formula & space group & system & functional & remark & E_form [eV atom⁻¹] \\
\hline
indium(I) selenide (In2Se) & P-3m1 & - & r2SCAN+rVV10 & - & -0.39 \\
As2InKSr & C2/m & - & r2SCAN+rVV10 & - & -0.84 \\
Pd6Ag3Sn & C2/m & no spin & r²SCAN & - & -0.24 \\
Ca2Se3Sn & P-3m1 & - & r²SCAN & - & -1.65 \\
CoO8P2Ti & P-1 & - & r2SCAN+U & - & -2.52 \\
H6PtPu & R-3m & - & r²SCAN & - & -0.38 \\
Y2PtAu & P4/mmm & - & HSE06 & - & -1.12 \\
Al3IrRh2 & P4/mmm & - & r2SCAN-L & doubtful: it includes the strain energy of another functional's geometry & -1.04 \\
Hf5N6Ti & C2/m & - & r²SCAN & - & -1.91 \\
InNb6Te3Se5 & P-6 & - & r²SCAN & - & -0.78 \\
La4PdPSe2 & P2/m & - & HSE06 & - & -1.76 \\
F4La2S2Sr & I4/mmm & - & PBEsol & - & -3.42 \\
Zr4CoBi2 & I4/mcm & - & r²SCAN & - & -0.42 \\
NbRhZn & P-62m & - & r²SCAN & - & -0.42 \\
C4INbSc4 & R-3m & - & r²SCAN & - & -0.73 \\
CoCu3Ti4 & I4mm & - & LDA & doubtful: it includes the strain energy of another functional's geometry & -0.14 \\